DFT results

1. BiIn2P [P-4m2]: SevenNet-0+D3(BJ) (machine-learned potential) (remark: doubtful: it relaxed to a cell whose proportions differ from the given one's by over 8%) cell volume V (4 atoms) 126.4 Å³, volume per atom 31.60 Å³
2. Ti3CN2 [C2/m]: PBEsol unit-cell volume 227.9 Å³, number of atoms in the cell 24